Computed values

[r2SCAN + SOC] Sr3MgPdO6 (#167): hole-band spin splitting = 0.00 meV, valence-band spin-splitting strength αv = 0.00 eV Å, conduction band spin-splitting energy = 0.00 meV, spin-splitting coefficient αCB = 0.00 eV Å
[r2SCAN + SOC] TlNi2S3 (P-3m1): hole-band spin splitting = 0.00 meV, valence-band spin-splitting strength αv = 0.00 eV Å, conduction band spin-splitting energy = 0.00 meV, spin-splitting coefficient αCB = 0.00 eV Å
[r2SCAN + SOC] C16H10N4O4 (#2): hole-band spin splitting = 0.00 meV, valence-band spin-splitting strength αv = 0.00 eV Å, conduction band spin-splitting energy = 0.00 meV, spin-splitting coefficient αCB = 0.00 eV Å
[r2SCAN + SOC] BaSr2UO6 (#7): hole-band spin splitting = 0.00 meV, valence-band spin-splitting strength αv = 0.07 eV Å, conduction band spin-splitting energy = 0.00 meV
[r2SCAN + SOC] CaSi2B2O8 (#62): hole-band spin splitting = 0.00 meV, valence-band spin-splitting strength αv = 0.00 eV Å, conduction band spin-splitting energy = 0.00 meV, spin-splitting coefficient αCB = 0.00 eV Å
[r2SCAN + SOC] Sr6Cu3P5 (P42mc): hole-band spin splitting = 0.00 meV, conduction band spin-splitting energy = 0.00 meV
[r2SCAN + SOC] SrMgSn2Cl8 (P2/m): hole-band spin splitting = 0.00 meV, valence-band spin-splitting strength αv = 0.00 eV Å, conduction band spin-splitting energy = 0.00 meV, spin-splitting coefficient αCB = 0.00 eV Å
[r2SCAN + SOC] Cs2KCa2Cl7 (#139): hole-band spin splitting = 0.00 meV, valence-band spin-splitting strength αv = 0.00 eV Å, conduction band spin-splitting energy = 0.00 meV, spin-splitting coefficient αCB = 0.00 eV Å
[r2SCAN + SOC] Rb4AgF5 (#79): hole-band spin splitting = 1 meV, conduction band spin-splitting energy = 0.00 meV
[r2SCAN + SOC] RhSbO4 (Imma): hole-band spin splitting = 0.00 meV, valence-band spin-splitting strength αv = 0.00 eV Å, conduction band spin-splitting energy = 0.00 meV, spin-splitting coefficient αCB = 0.00 eV Å
[r2SCAN + SOC] FrBeCl3 (#12): hole-band spin splitting = 0.00 meV, valence-band spin-splitting strength αv = 0.00 eV Å, conduction band spin-splitting energy = 0.00 meV, spin-splitting coefficient αCB = 0.00 eV Å
[r2SCAN + SOC] Tl3(CO3)F (#176): hole-band spin splitting = 0.00 meV, valence-band spin-splitting strength αv = 0.00 eV Å, conduction band spin-splitting energy = 0.00 meV, spin-splitting coefficient αCB = 0.00 eV Å
[r2SCAN + SOC] Tl2SrSnO6 (R3): hole-band spin splitting = 25 meV, valence-band spin-splitting strength αv = 0.13 eV Å, conduction band spin-splitting energy = 0.00 meV, spin-splitting coefficient αCB = 0.11 eV Å
[r2SCAN + SOC] C14H10BrF3O4 (#2): hole-band spin splitting = 0.00 meV, valence-band spin-splitting strength αv = 0.00 eV Å, conduction band spin-splitting energy = 0.00 meV, spin-splitting coefficient αCB = 0.00 eV Å
[r2SCAN + SOC] CsLaFeZr6Cl18 (#163): hole-band spin splitting = 0.00 meV, valence-band spin-splitting strength αv = 0.00 eV Å, conduction band spin-splitting energy = 0.00 meV, spin-splitting coefficient αCB = 0.00 eV Å
[r2SCAN + SOC] C9H5NO3 (#60): hole-band spin splitting = 0.00 meV, valence-band spin-splitting strength αv = 0.00 eV Å, conduction band spin-splitting energy = 0.00 meV, spin-splitting coefficient αCB = 0.00 eV Å
[r2SCAN + SOC] C11H8BrN3O (#2): hole-band spin splitting = 0.00 meV, valence-band spin-splitting strength αv = 0.00 eV Å, conduction band spin-splitting energy = 0.00 meV, spin-splitting coefficient αCB = 0.00 eV Å
[r2SCAN + SOC] Ca2(CN2)Cl2 (C2/m): hole-band spin splitting = 0.00 meV, valence-band spin-splitting strength αv = 0.00 eV Å, conduction band spin-splitting energy = 0.00 meV, spin-splitting coefficient αCB = 0.00 eV Å
[r2SCAN + SOC] NaTl2Al3F12 (#166): hole-band spin splitting = 0.00 meV, valence-band spin-splitting strength αv = 0.00 eV Å, conduction band spin-splitting energy = 0.00 meV, spin-splitting coefficient αCB = 0.00 eV Å
[r2SCAN + SOC] BaY2Si2S8 (#9): hole-band spin splitting = 4 meV, conduction band spin-splitting energy = 14 meV
[r2SCAN + SOC] NaInPo2 (#140): hole-band spin splitting = 0.00 meV, valence-band spin-splitting strength αv = 0.00 eV Å, conduction band spin-splitting energy = 0.00 meV, spin-splitting coefficient αCB = 0.00 eV Å
[r2SCAN + SOC] RbKAsH (Cm): hole-band spin splitting = 19 meV, conduction band spin-splitting energy = 0.00 meV, spin-splitting coefficient αCB = 0.07 eV Å
[r2SCAN + SOC] NaAgSnCl4 (#74): hole-band spin splitting = 0.00 meV, valence-band spin-splitting strength αv = 0.00 eV Å, conduction band spin-splitting energy = 0.00 meV, spin-splitting coefficient αCB = 0.00 eV Å
[r2SCAN + SOC] CH3ClN4O4 (#14): hole-band spin splitting = 0.00 meV, valence-band spin-splitting strength αv = 0.00 eV Å, conduction band spin-splitting energy = 0.00 meV, spin-splitting coefficient αCB = 0.00 eV Å